Simulation summary

Calculations on monoclinic C14H14O2S2 [#15] with r2SCAN+rVV10 yield a S NQCC (absolute value) of 46.4 MHz and a highest zero-field quadrupole resonance frequency of the S nuclei of 24.6 MHz. With r2SCAN+U+rVV10, we obtain for CsGeVI6 [C2] a Ge NQCC (absolute value) of 0.692 MHz, a highest zero-field quadrupole resonance frequency of the Ge nuclei of 0.111 MHz, a V_zz(V) of 6.05 ×10²¹ V/m², an electric field gradient asymmetry η at the vanadium nucleus of 0.02, a V NQCC (absolute value) of 7.60 MHz and a highest zero-field quadrupole resonance frequency of the V nuclei of 1.63 MHz. Calculations on orthorhombic Cs2AgTaS4 [#70] with r2SCAN+rVV10 yield a S NQCC (absolute value) of 7.74 MHz and a highest zero-field quadrupole resonance frequency of the S nuclei of 3.92 MHz. Calculations on monoclinic CoNi8Cu2 [#12] with r2SCAN yield a Cu NQCC (absolute value) of 1.94 MHz and a highest zero-field quadrupole resonance frequency of the Cu nuclei of 1.07 MHz. With r2SCAN, we obtain for hexagonal ScZr3 [#194] a Zr NQCC (absolute value) of 23.5 MHz and a highest zero-field quadrupole resonance frequency of the Zr nuclei of 6.80 MHz. Calculations on tetragonal NbNi6Zn [#123] with r2SCAN yield a Zn NQCC (absolute value) of 1.30 MHz and a highest zero-field quadrupole resonance frequency of the Zn nuclei of 0.389 MHz. With r2SCAN+rVV10, we obtain for hexagonal Fr4K2BiSb [#187] a Sb NQCC (absolute value) of 29.9 MHz and a highest zero-field quadrupole resonance frequency of the Sb nuclei of 8.96 MHz. With r2SCAN+rVV10, we obtain for RbKAgCl3 [P21/m] a K NQCC (absolute value) of 0.625 MHz, a highest zero-field quadrupole resonance frequency of the K nuclei of 0.359 MHz, a V_zz(Ag) of -3.85 ×10²¹ V/m² and an electric field gradient asymmetry η at the silver nucleus of 0.79.